Computed values

r²SCAN gives LaV2O6(IO3) [Pbcm] an I NQCC (absolute value) of 892 MHz and a highest zero-field quadrupole resonance frequency of the I nuclei of 267 MHz.

rVV10 gives La<sub>2</sub>InSbTe<sub>6</sub> [Cm] a calculated lowest direct band-gap energy E<sub>dir</sub> of 0.708 eV.

r²SCAN predicts that Y<sub>6</sub>Cu<sub>11</sub>O<sub>24</sub> [P-1] has a rate of change of the band gap with pressure of -5.2 meV/GPa, a calculated dE_g/d ln V of 0.79 eV, a d ln M/d ln V of 0.12 and a bulk modulus (K) of 151 GPa.

GGA-PBEsol gives Ba<sub>2</sub>O [P4/nmm] (remark: without LO-TO splitting) a maximum zone-center phonon frequency (no LO-TO splitting) of 338 cm^-1.

r²SCAN predicts that Zr<sub>2</sub>N<sub>2</sub>Po [C2/c] (remark: another defect is cheaper) has a minimum anti-site pair energy of 10.35 eV.

r²SCAN+rVV10 with HSE06 band edges predicts that Ta<sub>2</sub>C(0001) on top of La<sub>2</sub>Si<sub>2</sub>O<sub>7</sub>(011) (remark: this method failed a lab check: a barrier's change between two metals on one substrate) has a Φ<sub>Bn</sub> of 2.14 eV and a Φ<sub>Bp</sub> of 4.81 eV.

r²SCAN+rVV10 predicts that HgF [I4/mmm] has a K<sub>0</sub> of 56 GPa.

r²SCAN+rVV10 predicts that Ba<sub>3</sub>NbP<sub>3</sub>O [Pnma] (at 600 K) has a lattice heat conductivity of 1.3 W/m·K, an isotopically pure lattice thermal conductivity of 1.3 W/m·K, a κ<sub>ph</sub> with boundary scattering for 100 nm grains of 0.94 W/m·K, a lattice heat diffusivity of 0.95 mm²/s, a constant-volume volumetric heat capacity ρc_v of 1.34 MJ/(m³ K) and a specific-heat-weighted anharmonic phonon linewidth in percent of frequency of 4.8.